When Li2Cu2O9S2 (P4_2) is calculated with r2SCAN, the isochoric heat capacity (50 K) is 45 J/(mol K), the isochoric heat capacity (100 K) is 110 J/(mol K), the isochoric heat capacity (200 K) is 196 J/(mol K), the isochoric heat capacity (298 K) is 250 J/(mol K), the isochoric heat capacity (600 K) is 326 J/(mol K) and the isochoric heat capacity (1000 K) is 354 J/(mol K).

When Sr3YRhO6 (R-3c) is calculated with r2SCAN, the isochoric heat capacity (50 K) is 37 J/(mol K), the isochoric heat capacity (100 K) is 106 J/(mol K), the isochoric heat capacity (200 K) is 190 J/(mol K), the isochoric heat capacity (298 K) is 228 J/(mol K), the isochoric heat capacity (600 K) is 261 J/(mol K) and the isochoric heat capacity (1000 K) is 270 J/(mol K).

When PdAgF3 (P2_1/m) is calculated with r2SCAN, the isochoric heat capacity (50 K) is 36.5 J/(mol K), the isochoric heat capacity (100 K) is 66.5 J/(mol K), the isochoric heat capacity (200 K) is 96.0 J/(mol K), the isochoric heat capacity (298 K) is 109.0 J/(mol K), the isochoric heat capacity (600 K) is 120.0 J/(mol K) and the isochoric heat capacity (1000 K) is 123.0 J/(mol K).

When Cu3AgF6 (C2/m) is calculated with r2SCAN, the isochoric heat capacity (50 K) is 66 J/(mol K), the isochoric heat capacity (100 K) is 136 J/(mol K), the isochoric heat capacity (200 K) is 201 J/(mol K), the isochoric heat capacity (298 K) is 224 J/(mol K), the isochoric heat capacity (600 K) is 243 J/(mol K) and the isochoric heat capacity (1000 K) is 247 J/(mol K).

When CoTe6O13 (P-1) is calculated with r²SCAN+U, the isochoric heat capacity (50 K) is 84 J/(mol K), the isochoric heat capacity (100 K) is 192 J/(mol K), the isochoric heat capacity (200 K) is 326 J/(mol K), the isochoric heat capacity (298 K) is 394 J/(mol K), the isochoric heat capacity (600 K) is 466 J/(mol K) and the isochoric heat capacity (1000 K) is 486 J/(mol K).

We ran r2SCAN on La2O2S (P6_3/mmc) and found that its isochoric heat capacity (50 K) is 23.0 J/(mol K), its isochoric heat capacity (100 K) is 60.0 J/(mol K), its isochoric heat capacity (200 K) is 97.0 J/(mol K), its isochoric heat capacity (298 K) is 110.0 J/(mol K), its isochoric heat capacity (600 K) is 120.5 J/(mol K) and its isochoric heat capacity (1000 K) is 123.5 J/(mol K).

We ran r2SCAN on Au2S (Pn-3m) and found that its isochoric heat capacity (50 K) is 37.8 J/(mol K), its isochoric heat capacity (100 K) is 48.9 J/(mol K), its isochoric heat capacity (200 K) is 62.4 J/(mol K), its isochoric heat capacity (298 K) is 68.1 J/(mol K), its isochoric heat capacity (600 K) is 72.9 J/(mol K) and its isochoric heat capacity (1000 K) is 74.1 J/(mol K).

When Sn2P2S6 (P21/c) is calculated with r2SCAN, the isochoric heat capacity (50 K) is 76 J/(mol K), the isochoric heat capacity (100 K) is 135 J/(mol K), the isochoric heat capacity (200 K) is 192 J/(mol K), the isochoric heat capacity (298 K) is 217 J/(mol K), the isochoric heat capacity (600 K) is 240 J/(mol K) and the isochoric heat capacity (1000 K) is 246 J/(mol K). Measurements on Sn2P2S6 (Pc) find a heat capacity of 240 J/(mol K) (298 K).

We ran r²SCAN+U on ZnCoCr4O8 (F-43m) and found that its isochoric heat capacity (50 K) is 20 J/(mol K), its isochoric heat capacity (100 K) is 74 J/(mol K), its isochoric heat capacity (200 K) is 186 J/(mol K), its isochoric heat capacity (298 K) is 252 J/(mol K), its isochoric heat capacity (600 K) is 319 J/(mol K) and its isochoric heat capacity (1000 K) is 337 J/(mol K).

We ran r2SCAN on VCrMnS4 (Cm) and found that its isochoric heat capacity (50 K) is 24.5 J/(mol K), its isochoric heat capacity (100 K) is 78.4 J/(mol K), its isochoric heat capacity (200 K) is 136.5 J/(mol K), its isochoric heat capacity (298 K) is 155.4 J/(mol K), its isochoric heat capacity (600 K) is 169.4 J/(mol K) and its isochoric heat capacity (1000 K) is 172.9 J/(mol K).

We ran r2SCAN on SrZnS2O8 (R-3) and found that its isochoric heat capacity (50 K) is 42 J/(mol K), its isochoric heat capacity (100 K) is 100 J/(mol K), its isochoric heat capacity (200 K) is 160 J/(mol K), its isochoric heat capacity (298 K) is 198 J/(mol K), its isochoric heat capacity (600 K) is 258 J/(mol K) and its isochoric heat capacity (1000 K) is 282 J/(mol K).

When aravaipaite (Pb3AlF9·H2O) (P-1) is calculated with r2SCAN, the isochoric heat capacity (50 K) is 94 J/(mol K), the isochoric heat capacity (100 K) is 181 J/(mol K), the isochoric heat capacity (200 K) is 275 J/(mol K), the isochoric heat capacity (298 K) is 317 J/(mol K), the isochoric heat capacity (600 K) is 360 J/(mol K) and the isochoric heat capacity (1000 K) is 376 J/(mol K).

When SnK6Br8 (R-3) is calculated with r²SCAN+rVV10, the isochoric heat capacity (50 K) is 222 J/(mol K), the isochoric heat capacity (100 K) is 322 J/(mol K), the isochoric heat capacity (200 K) is 360 J/(mol K), the isochoric heat capacity (298 K) is 368 J/(mol K), the isochoric heat capacity (600 K) is 372 J/(mol K) and the isochoric heat capacity (1000 K) is 374 J/(mol K).

When Nb2O5 (P2_12_12_1) is calculated with r2SCAN, the isochoric heat capacity (50 K) is 20.3 J/(mol K), the isochoric heat capacity (100 K) is 53.9 J/(mol K), the isochoric heat capacity (200 K) is 102.2 J/(mol K), the isochoric heat capacity (298 K) is 129.5 J/(mol K), the isochoric heat capacity (600 K) is 159.6 J/(mol K) and the isochoric heat capacity (1000 K) is 168.7 J/(mol K). In experiments on Nb2O5 (high-temperature form, P2/m), the heat capacity is 31.57 cal/(mol K) (298 K).

We ran r2SCAN on Fe2YSi2 (I4/mmm) and found that its isochoric heat capacity (50 K) is 18.0 J/(mol K), its isochoric heat capacity (100 K) is 56.5 J/(mol K), its isochoric heat capacity (200 K) is 96.5 J/(mol K), its isochoric heat capacity (298 K) is 110.0 J/(mol K), its isochoric heat capacity (600 K) is 121.0 J/(mol K) and its isochoric heat capacity (1000 K) is 123.5 J/(mol K).

We ran r2SCAN on Y2C3N6 (R-3c) and found that its isochoric heat capacity (50 K) is 33 J/(mol K), its isochoric heat capacity (100 K) is 85 J/(mol K), its isochoric heat capacity (200 K) is 147 J/(mol K), its isochoric heat capacity (298 K) is 179 J/(mol K), its isochoric heat capacity (600 K) is 226 J/(mol K) and its isochoric heat capacity (1000 K) is 250 J/(mol K).

When LiErP4O12 (C2/c) is calculated with r2SCAN, the isochoric heat capacity (50 K) is 41 J/(mol K), the isochoric heat capacity (100 K) is 108 J/(mol K), the isochoric heat capacity (200 K) is 212 J/(mol K), the isochoric heat capacity (298 K) is 279 J/(mol K), the isochoric heat capacity (600 K) is 380 J/(mol K) and the isochoric heat capacity (1000 K) is 419 J/(mol K).

We ran r2SCAN on NbRb2F6 (P-3m1) and found that its isochoric heat capacity (50 K) is 76.5 J/(mol K), its isochoric heat capacity (100 K) is 130.5 J/(mol K), its isochoric heat capacity (200 K) is 179.1 J/(mol K), its isochoric heat capacity (298 K) is 199.8 J/(mol K), its isochoric heat capacity (600 K) is 216.9 J/(mol K) and its isochoric heat capacity (1000 K) is 221.4 J/(mol K).

We ran r²SCAN+rVV10 on ZrS2 (P6_3mc) and found that its isochoric heat capacity (50 K) is 13.8 J/(mol K), its isochoric heat capacity (100 K) is 36.3 J/(mol K), its isochoric heat capacity (200 K) is 60.0 J/(mol K), its isochoric heat capacity (298 K) is 67.5 J/(mol K), its isochoric heat capacity (600 K) is 72.9 J/(mol K) and its isochoric heat capacity (1000 K) is 74.1 J/(mol K). In experiments on ZrS2 (P-3m1), the heat capacity is 68.8 J/(mol K) (298 K).

We ran r2SCAN on HoNaP2O7 (P2_1/c) and found that its isochoric heat capacity (50 K) is 37 J/(mol K), its isochoric heat capacity (100 K) is 87 J/(mol K), its isochoric heat capacity (200 K) is 147 J/(mol K), its isochoric heat capacity (298 K) is 184 J/(mol K), its isochoric heat capacity (600 K) is 238 J/(mol K) and its isochoric heat capacity (1000 K) is 260 J/(mol K).

We ran r2SCAN on monoclinic AgSCN and found that its isochoric heat capacity (50 K) is 32.8 J/(mol K), its isochoric heat capacity (100 K) is 51.6 J/(mol K), its isochoric heat capacity (200 K) is 69.6 J/(mol K), its isochoric heat capacity (298 K) is 78.4 J/(mol K), its isochoric heat capacity (600 K) is 88.4 J/(mol K) and its isochoric heat capacity (1000 K) is 93.6 J/(mol K). Measurements on it find a heat capacity of 15 cal/(mol K) (thiocyanate, 298 K).

We ran r2SCAN on post-titanite CaGe2O5 and found that its isochoric heat capacity (50 K) is 11.2 J/(mol K), its isochoric heat capacity (100 K) is 45.6 J/(mol K), its isochoric heat capacity (200 K) is 107.2 J/(mol K), its isochoric heat capacity (298 K) is 143.2 J/(mol K), its isochoric heat capacity (600 K) is 181.6 J/(mol K) and its isochoric heat capacity (1000 K) is 192.8 J/(mol K).

When Ti3Si (P4_2/n) is calculated with r2SCAN, the isochoric heat capacity (50 K) is 13.2 J/(mol K), the isochoric heat capacity (100 K) is 45.2 J/(mol K), the isochoric heat capacity (200 K) is 78.0 J/(mol K), the isochoric heat capacity (298 K) is 88.8 J/(mol K), the isochoric heat capacity (600 K) is 96.8 J/(mol K) and the isochoric heat capacity (1000 K) is 98.8 J/(mol K).

We ran r²SCAN+U+rVV10 on Ni(H2PO4)2·2H2O (P2_1/c) and found that its isochoric heat capacity (50 K) is 40 J/(mol K), its isochoric heat capacity (100 K) is 99 J/(mol K), its isochoric heat capacity (200 K) is 189 J/(mol K), its isochoric heat capacity (298 K) is 254 J/(mol K), its isochoric heat capacity (600 K) is 370 J/(mol K) and its isochoric heat capacity (1000 K) is 435 J/(mol K).

When InGeS3 (P-31m) is calculated with r²SCAN+rVV10, the isochoric heat capacity (50 K) is 29.0 J/(mol K), the isochoric heat capacity (100 K) is 65.0 J/(mol K), the isochoric heat capacity (200 K) is 100.5 J/(mol K), the isochoric heat capacity (298 K) is 112.5 J/(mol K), the isochoric heat capacity (600 K) is 121.5 J/(mol K) and the isochoric heat capacity (1000 K) is 123.5 J/(mol K).

When Ga2Mg2Se2S3 (P-3m1) is calculated with r²SCAN+rVV10, the isochoric heat capacity (50 K) is 47.7 J/(mol K), the isochoric heat capacity (100 K) is 118.8 J/(mol K), the isochoric heat capacity (200 K) is 183.6 J/(mol K), the isochoric heat capacity (298 K) is 204.3 J/(mol K), the isochoric heat capacity (600 K) is 218.7 J/(mol K) and the isochoric heat capacity (1000 K) is 222.3 J/(mol K).

When Sc2Fe3Si (P63/mmc) is calculated with r2SCAN, the isochoric heat capacity (50 K) is 16.2 J/(mol K), the isochoric heat capacity (100 K) is 69.0 J/(mol K), the isochoric heat capacity (200 K) is 120.0 J/(mol K), the isochoric heat capacity (298 K) is 135.0 J/(mol K), the isochoric heat capacity (600 K) is 145.8 J/(mol K) and the isochoric heat capacity (1000 K) is 148.2 J/(mol K).

We ran r²SCAN+U on PtNiF6 (P-31c) and found that its isochoric heat capacity (50 K) is 27.2 J/(mol K), its isochoric heat capacity (100 K) is 72.8 J/(mol K), its isochoric heat capacity (200 K) is 132.0 J/(mol K), its isochoric heat capacity (298 K) is 160.8 J/(mol K), its isochoric heat capacity (600 K) is 188.0 J/(mol K) and its isochoric heat capacity (1000 K) is 195.2 J/(mol K).

When Mg3TeSe2 (Cc) is calculated with r²SCAN+rVV10, the isochoric heat capacity (50 K) is 46.8 J/(mol K), the isochoric heat capacity (100 K) is 88.2 J/(mol K), the isochoric heat capacity (200 K) is 126.6 J/(mol K), the isochoric heat capacity (298 K) is 138.6 J/(mol K), the isochoric heat capacity (600 K) is 147.0 J/(mol K) and the isochoric heat capacity (1000 K) is 148.8 J/(mol K).

We ran r2SCAN on Al10ZnO16 (R3m) and found that its isochoric heat capacity (50 K) is 16 J/(mol K), its isochoric heat capacity (100 K) is 92 J/(mol K), its isochoric heat capacity (200 K) is 292 J/(mol K), its isochoric heat capacity (298 K) is 432 J/(mol K), its isochoric heat capacity (600 K) is 594 J/(mol K) and its isochoric heat capacity (1000 K) is 643 J/(mol K).

We ran r²SCAN+rVV10 on C8H24O12Si8 (R-3) and found that its isochoric heat capacity (50 K) is 125 J/(mol K), its isochoric heat capacity (100 K) is 260 J/(mol K), its isochoric heat capacity (200 K) is 447 J/(mol K), its isochoric heat capacity (298 K) is 588 J/(mol K), its isochoric heat capacity (600 K) is 868 J/(mol K) and its isochoric heat capacity (1000 K) is 1040 J/(mol K).

We ran r2SCAN on TiTaAl (P63/mmc) and found that its isochoric heat capacity (50 K) is 13.2 J/(mol K), its isochoric heat capacity (100 K) is 36.3 J/(mol K), its isochoric heat capacity (200 K) is 59.4 J/(mol K), its isochoric heat capacity (298 K) is 66.9 J/(mol K), its isochoric heat capacity (600 K) is 72.6 J/(mol K) and its isochoric heat capacity (1000 K) is 74.1 J/(mol K).